DFT results

Formula & Space group & Method & Remark & Result \\
\hline
TaV4Mn5 & P4/mmm & r2SCAN & - & magnetization M 0.00 μB/atom \\
Ga$_2$O$_3$ (010) (β-gallia type) with an Ir (111) overlayer & - & r2SCAN+rVV10 & this method failed a lab check: a work of adhesion's change between two substrates & reversible work per unit area to separate the interface into two free surfaces 2.12 J/m²; work of adhesion (limited to the metal's work of cohesion) 2.12 J/m²; θ$_c$ 106 degrees \\
La2USe5 & Pnma & r2SCAN+rVV10 & - & electron band mass 2.00 m0 \\
C15H14InNOS & P-1 & r2SCAN+rVV10 & - & main component V$_{zz}$ of the EFG tensor at N -5.35 ×10²¹ V/m²; EFG asymmetry parameter η at the N site 0.59; N quadrupolar coupling magnitude 2.64 MHz; position of the highest-frequency peak in the nitrogen NQR spectrum 2.37 MHz; main component V$_{zz}$ of the EFG tensor at In -41.6 ×10²¹ V/m²; EFG asymmetry parameter η at the In site 0.33 \\
CsMnP$_4$O$_{12}$ & #4 & r2SCAN+U & - & mean Bader basin volume V$_{Bader}$ of Cs 36.6 Å³; mean Bader basin volume V$_{Bader}$ of Mn 7.8 Å³; mean Bader basin volume V$_{Bader}$ of P 2.9 Å³; mean Bader basin volume V$_{Bader}$ of O 16.7 Å³ \\
strontium manganate(VI) & #14 & r2SCAN+U & - & second-order elastic constant C$_{44}$ 24.9 GPa; second-order elastic constant C$_{55}$ 19.7 GPa; second-order elastic constant C$_{66}$ 23.0 GPa; second-order elastic constant C$_{15}$ -1.0 GPa; second-order elastic constant C$_{25}$ -7.6 GPa; second-order elastic constant C$_{35}$ -5.4 GPa \\
ordered LaAs$_{0.125}$P$_{0.375}$Sb$_{0.5}$ & #139 & MACE-MPA-0 (machine-learned potential) & - & G$_{VRH}$ 37.75 GPa; Hill-averaged Young's modulus 92.82 GPa; C$_{11}$ 105.2 GPa; C$_{12}$ 48.87 GPa; C$_{13}$ 18.79 GPa; C$_{33}$ 131.4 GPa \\
Sc$_{10}$C$_3$Sb$_4$ & #139 & r2SCAN & - & PDOS(E$_F$) of scandium 3d orbitals per eV per atom of Sc 1.06; PDOS(E$_F$) of carbon 2p orbitals per eV per atom of C 0.087; PDOS(E$_F$) of antimony 5s orbitals per eV per atom of Sb 0.010; PDOS(E$_F$) of antimony 5p orbitals per eV per atom of Sb 0.089 \\